Crystal	Symmetry	Case	experimental value	Method	Calculated band gap [eV]
LuMn<sub>0.75</sub>Ni<sub>0.25</sub>O<sub>3</sub>	P2<sub>1</sub>/c, no. 14	random substitutional alloy	-	hybrid DFT (HSE06)	1.5
LaAcS<sub>4</sub>	Cm, no. 8	-	-	r2SCAN+rVV10	2.3
Pb<sub>3</sub>ZrTiSnO<sub>9</sub>	Cm, no. 8	biaxially strained by -1.5% in the (010) plane, cell otherwise fixed	-	hybrid DFT (HSE06)	3.7
B<sub>4</sub>CO<sub>4</sub>	I-4, no. 82	-	-	LC-ωPBE	12.6
Cu<sub>3</sub>PS<sub>4</sub> (copper thiophosphate)	I-42m, no. 121	-	-	optB88-vdW	1.1
PdAuNiIn	Pmmm, no. 47	-	-	BLYP	0.0
Ca<sub>2</sub>PtRuO<sub>6</sub>	C2/m, no. 12	-	-	hybrid DFT (HSE06)	1.3
CdAlBiSe	R3m, no. 160	-	-	hybrid DFT (HSE06)	0.4
ilmenite-type nickel titanate	-	under uniaxial strain of +1% in the [0001] direction	-	DFT-PBEsol	0.8
K<sub>2</sub>NaFeF<sub>6</sub>	Fm-3m, no. 225	-	-	r2SCAN+U	4.0
Hf<sub>2</sub>InC (hafnium indium carbide)	R3m, no. 160	-	Hf2InC (211 MAX phase, P63/mmc): band gap = 0 eV (a metal, no gap)	HSE03	0.0
AgInF<sub>4</sub>	C2/c, no. 15	-	-	hybrid DFT (HSE06)	3.0